{"formula": "AlN glass", "case": "interstitial Ag atom (Ag_i), avg. over sites", "xc": "HSE", "remark": "this method missed its lab check in oxides; a learned potential made the glass", "E_vert(+2→+1) referenced to the valence band maximum [eV]": 0.81, "vertical defect level below E_c, charge state +2 to +1 [eV]": 2.73}
{"formula": "Al2HfO5 glass", "case": "Co atom occupying an Al site (Co_Al), avg. over sites", "xc": "HSE", "remark": "this method missed its lab check; a learned potential made the glass", "E_vert(-2→-1) referenced to the valence band maximum [eV]": 3.61, "vertical defect level below E_c, charge state -2 to -1 [eV]": 2.12}